First-principles data

When Zn2La2SbAsO2 (P4mm) is calculated with r2SCAN shifted to the HSE06 gap, the calculated offset of the absorption onset above the band gap is 1.34 eV, the photon energy at which the direct absorption coefficient reaches 10 μm⁻¹ is 2.66 eV, the direct contribution to the absorption coefficient at 589 nm is 0.33 per μm and the limiting efficiency of a 0.5-micrometre-thick solar cell based on the direct absorption spectrum is 10.6 %.
When HgRb2Cs2P2 (R-3m) is calculated with r2SCAN+rVV10 shifted to the HSE06 gap, the calculated offset of the absorption onset above the band gap is 0.80 eV, the photon energy at which the direct absorption coefficient reaches 10 μm⁻¹ is 2.61 eV, the direct contribution to the absorption coefficient at 589 nm is 0.41 per μm and the limiting efficiency of a 0.5-micrometre-thick solar cell based on the direct absorption spectrum is 12.4 %.